MgPdZn2 (I4/mmm) was studied in r2SCAN+rVV10, where its unit-cell volume (8 atoms) equals 116.6 Å³.
Within PBE, Ca2FeTaO6 (I4/m) (remark: not the ground state) is found to have a unit-cell volume (Z = 2) of 242.4 Å³.
U2Pt2Sn (P42/mnm) was studied in r²SCAN, where its volume of the unit cell (Z = 4) equals 451.2 Å³.
RaHfAs2 (R-3m) was studied in r2SCAN+rVV10, where its volume of the conventional unit cell (hexagonal axes, 12 atoms) equals 328.6 Å³.